DFT results

With HSE06, we obtain for β-HfBaP2O8 a conduction-band effective mass of 0.72 mₑ.